Computed values

Crystal	Symmetry	Method	Result
lithium antimonate	R-3c, #167	SevenNet-l3i5 (machine-learned potential)	unit cell volume (hexagonal axes) 324.0 Å³; number of atoms in the cell 30
InCrSnF6	P3m1	r2SCAN+U+rVV10	unit cell volume (Z = 1) 139.1 Å³
CaSc7O8	Fm-3m, #225	DFT (r2SCAN)	unit cell volume (Z = 4) 719.4 Å³
Cs3BiTe3	P213, #198	r2SCAN+rVV10	unit cell volume 1376 Å³; number of formula units Z 4
Rb2CuP3S9	P1	HSEsol	unit cell volume 414.1 Å³; number of atoms in the cell 15; volume per atom 27.61 Å³
Cu2GeS2Te	Imm2	DFT (r2SCAN)	unit cell volume (12 atoms) 250.4 Å³; volume per atom 20.86 Å³
Ag2ZnCd	I-4m2	MACE-MPA-0 (machine-learned potential)	unit cell volume 143.4 Å³; number of atoms in the cell 8
Zn2PbTe4	I-42m, #121	DFT-PBEsol	unit cell volume (Z = 2) 432.7 Å³
Cs2ZnGe3Te8	P212121, #19	vdW-DF3-opt2	unit cell volume (56 atoms) 1991 Å³
Ga2Al2BP5	R3m, #160	PET-OMAD-S (machine-learned potential)	unit cell volume (hexagonal axes, 30 atoms) 554.1 Å³
Zn7S4Se3	R3m	MACE-MPA-0 (machine-learned potential)	unit cell volume (hexagonal axes) 911.0 Å³; number of atoms in the cell 42; volume per atom 21.69 Å³
wurtzite lithium bromide	-	PET-OMAD-S+D3(BJ) (machine-learned potential)	unit cell volume 92.70 Å³; number of atoms in the cell 4
Ba6Rh5O15	R32, #155	DFT (r2SCAN)	unit cell volume (hexagonal axes, Z = 3) 1173 Å³; volume per atom 15.04 Å³
LiSnN	P63mc, #186	r2SCAN+rVV10	unit cell volume 89.70 Å³; number of formula units Z 2; volume per atom 14.95 Å³
Ba2Zn2SiPb	P-6m2, #187	mBEEF	unit cell volume 183.5 Å³; number of atoms in the cell 6; volume per atom 30.59 Å³
orthorhombic BaCl2	Pnma	DFT (r2SCAN)	unit cell volume (Z = 4) 355.8 Å³; volume per atom 29.65 Å³
Pb2Sn8Se5Te5	Cm, #8	PET-MAD-S 1.6 (machine-learned potential)	unit cell volume 1234 Å³; number of atoms in the cell 40
beryllium nitride	Ia-3, #206	DFT (r2SCAN)	unit cell volume 534.4 Å³; number of formula units Z 16
KNaCaSnO4	I-4, #82	hybrid DFT (HSE06)	unit cell volume (16 atoms) 276.3 Å³
Sc2SiSe	I41/amd, #141	hybrid DFT (HSE06)	unit cell volume (16 atoms) 327.0 Å³
beta-germanium nitride	-	optB88-vdW	unit cell volume (Z = 2) 178.9 Å³
vacancy-ordered double perovskite Cs2PdI6	-	DFT-PBEsol	unit cell volume 1396 Å³; number of formula units Z 4; volume per atom 38.78 Å³
ZnAl6SnN8	P-42m, #111	PET-OMat-S (machine-learned potential)	unit cell volume (16 atoms) 182.7 Å³; volume per atom 11.42 Å³
YbPt	Pm-3m, #221	rVV10	unit cell volume 42.45 Å³; number of atoms in the cell 2